First-principles data

We ran r2SCAN meta-GGA on YAg3Se3 (R-3) and found that its single-crystal elastic constant C11 is 71.5 GPa, its single-crystal elastic constant C12 is 33.4 GPa, its single-crystal elastic constant C13 is 31.1 GPa, its single-crystal elastic constant C33 is 83.3 GPa, its single-crystal elastic constant C44 is 26.6 GPa and its single-crystal elastic constant C14 is 1.1 GPa.

We ran r2SCAN meta-GGA on SrCu3Hf4O12 (Im-3) and found that its single-crystal elastic constant C11 is 383 GPa, its single-crystal elastic constant C12 is 122 GPa and its single-crystal elastic constant C44 is 88.8 GPa.

We ran r2SCAN meta-GGA on MgIrGe2 (Cmcm) and found that its single-crystal elastic constant C44 is 58.0 GPa, its single-crystal elastic constant C55 is 92.2 GPa and its single-crystal elastic constant C66 is 47.8 GPa.

When RbCdB3O6 (C2/c) is calculated with r2SCAN meta-GGA, the single-crystal elastic constant C46 is -6.3 GPa.